Computed values

Compound, Space group, Theory, Result
tetragonal Ca6GaAl, I4/mmm, r2SCAN meta-GGA, interband ε2 (3 eV) 4.6; interband ε2 (5 eV) 3.5
Y2Pt6ZnB, R-3m, r2SCAN meta-GGA, interband ε2 (3 eV) 13; interband ε2 (5 eV) 6.5
monoclinic Sr2AuGaN, P2_1/m, r2SCAN meta-GGA, interband ε2 (0.5 eV) 38; interband ε2 (0.75 eV) 26; interband ε2 (1 eV) 14; interband ε2 (1.25 eV) 9.8; interband ε2 (1.5 eV) 6.0; interband ε2 (2 eV) 4.5
HoNiGa2, Cmcm, r2SCAN meta-GGA, interband ε2 (0.5 eV) 44; interband ε2 (0.75 eV) 27; interband ε2 (1 eV) 21; interband ε2 (1.25 eV) 24; interband ε2 (1.5 eV) 27; interband ε2 (2 eV) 22
orthorhombic Zn5Ga2Al12, Immm, r2SCAN meta-GGA, interband ε2 (3 eV) 9.4; interband ε2 (5 eV) 1.5
rhombohedral Hf2AuC, R-3m, r2SCAN meta-GGA, interband ε2 (0.5 eV) 28; interband ε2 (0.75 eV) 28; interband ε2 (1 eV) 29; interband ε2 (1.25 eV) 40; interband ε2 (1.5 eV) 27; interband ε2 (2 eV) 13
orthorhombic IrAg2Zn8, Immm, r2SCAN meta-GGA, interband ε2 (0.5 eV) 42; interband ε2 (0.75 eV) 32; interband ε2 (1 eV) 35; interband ε2 (1.25 eV) 33; interband ε2 (1.5 eV) 26; interband ε2 (2 eV) 17
tetragonal ZrCu2, I4/mmm, r2SCAN meta-GGA, interband ε2 (3 eV) 11; interband ε2 (5 eV) 13
tetragonal VW2Ru9, P4/mmm, r2SCAN meta-GGA, interband ε2 (0.5 eV) 117; interband ε2 (0.75 eV) 55; interband ε2 (1 eV) 62; interband ε2 (1.25 eV) 52; interband ε2 (1.5 eV) 54; interband ε2 (2 eV) 38
tetragonal Zn3Ga, I4/mmm, r2SCAN meta-GGA, interband ε2 (0.5 eV) 68; interband ε2 (0.75 eV) 65; interband ε2 (1 eV) 32; interband ε2 (1.25 eV) 14; interband ε2 (1.5 eV) 8.9; interband ε2 (2 eV) 11
cementite (iron carbide), -, r2SCAN meta-GGA, interband ε2 (0.5 eV) 70; interband ε2 (0.75 eV) 61; interband ε2 (1 eV) 45; interband ε2 (1.25 eV) 39; interband ε2 (1.5 eV) 32; interband ε2 (2 eV) 24
rhombohedral CaAg3Te3, R-3, r2SCAN+rVV10, interband ε2 (3 eV) 0.59; interband ε2 (5 eV) 9.2
tetragonal Ba2AgAu3As4, P-4m2, r2SCAN meta-GGA, interband ε2 (0.5 eV) 38; interband ε2 (0.75 eV) 27; interband ε2 (1 eV) 23; interband ε2 (1.25 eV) 15; interband ε2 (1.5 eV) 10; interband ε2 (2 eV) 10
orthorhombic PdCuAu5, Cmmm, r2SCAN meta-GGA, interband ε2 (3 eV) 8.1; interband ε2 (5 eV) 5.0
tetragonal MgRu2Si2, I4/mmm, r2SCAN meta-GGA, interband ε2 (3 eV) 9.1; interband ε2 (5 eV) 8.9
orthorhombic SrPtSn2, Immm, r2SCAN meta-GGA, interband ε2 (0.5 eV) 34; interband ε2 (0.75 eV) 28; interband ε2 (1 eV) 32; interband ε2 (1.25 eV) 26; interband ε2 (1.5 eV) 20; interband ε2 (2 eV) 14
hexagonal Y3RuAl3Sn2, P-62m, r2SCAN meta-GGA, interband ε2 (3 eV) 20; interband ε2 (5 eV) 9.1
tetragonal Ca2Rh3PdSb4, P-4m2, r2SCAN meta-GGA, interband ε2 (3 eV) 6.4; interband ε2 (5 eV) 7.1
orthorhombic ZrGa3Al2, Cmmm, r2SCAN meta-GGA, interband ε2 (0.5 eV) 104; interband ε2 (0.75 eV) 61; interband ε2 (1 eV) 50; interband ε2 (1.25 eV) 54; interband ε2 (1.5 eV) 39; interband ε2 (2 eV) 27
rhombohedral Sc2SbS, R-3m, r2SCAN meta-GGA, interband ε2 (0.5 eV) 15; interband ε2 (0.75 eV) 12; interband ε2 (1 eV) 12; interband ε2 (1.25 eV) 17; interband ε2 (1.5 eV) 12; interband ε2 (2 eV) 10
tetragonal La2RuIr3Si4, P-4m2, r2SCAN meta-GGA, interband ε2 (0.5 eV) 24; interband ε2 (0.75 eV) 23; interband ε2 (1 eV) 22; interband ε2 (1.25 eV) 16; interband ε2 (1.5 eV) 14; interband ε2 (2 eV) 13
monoclinic NbPd2Te3, P2_1/m, r2SCAN+rVV10, interband ε2 (3 eV) 14; interband ε2 (5 eV) 6.5
TiPdZnAl, F-43m, r2SCAN meta-GGA, interband ε2 (3 eV) 13; interband ε2 (5 eV) 12
Sc6CN2S3, C2/m, r2SCAN meta-GGA, interband ε2 (3 eV) 5.5; interband ε2 (5 eV) 7.2